First-principles data

Compound  Symmetry  Functional  Result
TlBeCl3  C2/m, No. 12  r2SCAN shifted to the HSE06 gap + spin-orbit coupling  n (λ = 589 nm, E at 32° to a) 1.93; refractive index (589 nm, 34° from c) 1.95; refractive index nb at 589 nm 1.96
Na3FeB4O9  P21/m, No. 11  r2SCAN+U shifted to the HSE06 gap  n (λ = 589 nm, E at 25° to a) 1.61; refractive index nb at 589 nm 1.63; refractive index (589 nm, 15° from c) 1.66